Simulation summary

Calculations on cubic CaTiO3 in Pm-3m with r²SCAN + spin-orbit coupling yield a conduction spin splitting coefficient α of 0.00 eV Å.